{"compound": "InGaAl3P5", "space_group": "Cm", "system": "neutral vacant P site (site 3 of 5), 30-atom cell, from the pure elements", "method": "r²SCAN", "formation energy [eV]": 4.77}
{"compound": "Y3Co2Al9", "space_group": "Immm", "system": "neutral vacant Al site (10-fold site), 28-atom cell, from the pure elements", "method": "MACE-MPA-0 (machine-learned potential)", "formation energy [eV]": 1.73}
{"compound": "BaPtAl6", "space_group": "P4/mmm", "system": "neutral Al self-interstitial, 32-atom cell, from the pure elements", "method": "HSE", "remark": "doubtful: it includes the strain energy of another functional's geometry", "formation energy [eV]": 0.94}
{"compound": "HfZr2PtTe8", "space_group": "P3m1", "system": "neutral vacant Zr site (site 1 of 2), 36-atom cell, from the pure elements", "method": "HSE06+D3(BJ)", "remark": "doubtful: it includes the strain energy of another functional's geometry", "formation energy [eV]": 5.70}
{"compound": "W2B", "space_group": "I4/mcm", "system": "neutral vacant W site, W-rich", "method": "r²SCAN", "formation energy [eV]": 2.45}
{"compound": "Mg3ZnAl3Ge2", "space_group": "P31m", "system": "neutral antisite Zn on the Al sublattice, 27-atom cell, from the pure elements", "method": "r²SCAN", "formation energy [eV]": -0.12}
{"compound": "ScHfZr6", "space_group": "Amm2", "system": "neutral Hf-on-Sc antisite, 32-atom cell, from the pure elements", "method": "r2SCAN+SOC", "remark": "doubtful: it includes the strain energy of another functional's geometry", "formation energy [eV]": 0.11}
{"compound": "Sc8As3Te3Se", "space_group": "R-3m", "system": "neutral Se-on-As antisite, 30-atom cell, from the pure elements", "method": "GGA-PBEsol", "formation energy [eV]": -0.38}
{"compound": "Mg3ZnO4", "space_group": "Cm", "system": "neutral vacant Zn site, Zn-rich", "method": "r²SCAN", "formation energy [eV]": 6.77}
{"compound": "Hf3SnN2", "space_group": "P6_3/mmc", "system": "neutral vacant N site, 36-atom cell, from the pure elements", "method": "PET-OMat-S (machine-learned potential)", "formation energy [eV]": 3.40}
{"compound": "Zr2Rh3Si", "space_group": "R-3m", "system": "neutral antisite Rh on the Si sublattice, 24-atom cell, from the pure elements", "method": "GGA-PBEsol", "formation energy [eV]": 1.92}
{"compound": "PdP2O6", "space_group": "Pmna", "system": "neutral P vacancy, P-rich", "method": "r²SCAN", "formation energy [eV]": 10.91}
{"compound": "SrIn6Ga2", "space_group": "P4/mmm", "system": "neutral antisite In on the Sr sublattice, 36-atom cell, from the pure elements", "method": "r²SCAN", "formation energy [eV]": 2.35}
{"compound": "Ba7BiSb2O2", "space_group": "I4/mmm", "system": "neutral H interstitial, 24-atom cell, from the pure elements", "method": "GGA-PBEsol", "formation energy [eV]": -0.40}
{"compound": "ZrPtSi2", "space_group": "P21/m", "system": "neutral Si vacancy (8-fold site), 32-atom cell, from the pure elements", "method": "r2SCAN+D3(BJ)-ATM+SOC", "remark": "doubtful: it includes the strain energy of another functional's geometry", "formation energy [eV]": 1.81}
{"compound": "pyrite-type GeN2", "space_group": "Pa-3", "system": "neutral N vacancy, N-rich", "method": "r²SCAN", "formation energy [eV]": 2.24}
{"compound": "PbSnS2", "space_group": "P-1", "system": "neutral vacant Pb site, 32-atom cell, from the pure elements", "method": "HSE", "remark": "doubtful: it includes the strain energy of another functional's geometry", "formation energy [eV]": 0.87}
{"compound": "CrMnNi6", "space_group": "P4/mmm", "system": "neutral vacant Ni site (next to 4 Cr and 8 Ni), 32-atom cell, from the pure elements", "method": "MACE-MPA-0 (machine-learned potential)", "formation energy [eV]": 1.88}
{"compound": "L21 NbNi2Sn", "system": "neutral vacant Ni site, 32-atom cell, from the pure elements", "method": "GGA-PBEsol", "formation energy [eV]": 0.55}
{"compound": "BiGaO3", "space_group": "Pcca", "system": "neutral vacant Ga site, Ga-rich", "method": "r²SCAN", "formation energy [eV]": 7.72}
{"compound": "In7GaP8", "space_group": "Fmm2", "system": "neutral P vacancy (site 4 of 4), 32-atom cell, from the pure elements", "method": "AM05", "remark": "doubtful: it includes the strain energy of another functional's geometry", "formation energy [eV]": 2.55}
{"compound": "NbCl2I2", "space_group": "Immm", "system": "neutral antisite I on the Cl sublattice, 40-atom cell, from the pure elements", "method": "GGA-PBEsol", "remark": "doubtful: it includes the strain energy of another functional's geometry", "formation energy [eV]": 1.00}
{"compound": "CuCrO4", "space_group": "C2/c", "system": "neutral O vacancy (site 2 of 2), 36-atom cell, from the pure elements", "method": "HSE", "remark": "doubtful: it includes the strain energy of another functional's geometry", "formation energy [eV]": -2.24}
{"compound": "TiTa2Mo3", "space_group": "P4/mmm", "system": "neutral Ti vacancy, 24-atom cell, from the pure elements", "method": "PET-OMat-S (machine-learned potential)", "formation energy [eV]": 4.01}
{"compound": "Sc4CSe3", "space_group": "Cmmm", "system": "neutral vacant Sc site (13-fold site), 32-atom cell, from the pure elements", "method": "GGA-PBEsol", "formation energy [eV]": 3.42}
{"compound": "InGa7Se4S4", "space_group": "Pm", "system": "neutral vacant S site (site 2 of 4), 32-atom cell, from the pure elements", "method": "r2SCAN+D3(BJ)", "formation energy [eV]": 3.56}
{"compound": "Ta2WRu9", "space_group": "P4/mmm", "system": "neutral W-on-Ru antisite (site 1 of 4), 48-atom cell, from the pure elements", "method": "r²SCAN", "formation energy [eV]": 0.71}
{"compound": "CuNiIrS4", "space_group": "Imma", "system": "neutral Cu self-interstitial, 28-atom cell, from the pure elements", "method": "GGA-PBEsol", "formation energy [eV]": 0.86}
{"compound": "Ba2Au3AgGa4", "space_group": "P-4m2", "system": "neutral Ga-on-Au antisite (5-fold site), 30-atom cell, from the pure elements", "method": "r2SCAN+SOC", "remark": "doubtful: it includes the strain energy of another functional's geometry", "formation energy [eV]": 0.38}
{"compound": "Ca2YAl9", "space_group": "R-3m", "system": "neutral vacant Al site (site 1 of 3), 48-atom cell, from the pure elements", "method": "LDA", "remark": "doubtful: it includes the strain energy of another functional's geometry", "formation energy [eV]": 1.47}
{"compound": "PbPa2O6", "space_group": "Immm", "system": "neutral vacant O site, O-rich", "method": "r²SCAN", "formation energy [eV]": 4.09}
{"compound": "MgCd2ZnTe4", "space_group": "Pmm2", "system": "neutral vacant Mg site, 32-atom cell, from the pure elements", "method": "r²SCAN", "formation energy [eV]": 4.00}